r²SCAN gives LiCuFeF6 [C2, monoclinic] a theoretical direct band gap of 1.34 eV.